DFT results

When MgNi2In (P4/mmm) is calculated with DFT-HSE06, the average DOS within approximately ±0.4 eV of the Fermi level is 0.394 states/eV per atom.
We ran DFT-r2SCAN on FeWV$_{2}$ (P4/mmm, no. 123) and found that its zz component of the V electric-field-gradient tensor in its principal axis system is 0.79 ×10²¹ V/m², its vanadium electric field gradient (EFG) asymmetry parameter is 0.00, its V NQCC (absolute value) is 0.999 MHz, its highest NQR transition frequency for V is 0.214 MHz, its zz component of the W electric-field-gradient tensor in its principal axis system is 12.6 ×10²¹ V/m² and its tungsten electric field gradient (EFG) asymmetry parameter is 0.00.
When WGe$_{2}$ (Pnma, no. 62) is calculated with r²SCAN with spin–orbit coupling (remark: The undoped crystal's own electrons and holes change the coefficient by 10 μV/K or more up to 10²¹ per cm³ at 300 K, up to 10²¹ at 600 K and up to 10²¹ at 900 K, and the second set's often at heavier doping and lower temperature too. Those values hang on the overlap, and on giving electrons and holes the same relaxation time. HSE06 gives these bands no gap), the intrinsic thermopower at 300 K with a scattering rate proportional to the density of states is -12 uV/K, the intrinsic thermopower at 600 K with a scattering rate proportional to the density of states is -15 uV/K and the intrinsic thermopower at 900 K with a scattering rate proportional to the density of states is -24 uV/K.
We ran DFT-r2SCAN on MgCd2O3 (P-3m1) (at 300 K) and found that its lattice contribution to the thermal conductivity along a within one grain of size 100 nm is 5.2 W/mK, its intragranular κ$_{lat}$ along the b axis (grain size 100 nm) is 5.2 W/mK and its lattice thermal conductivity along the c axis within a single 100 nm grain is 3.6 W/mK.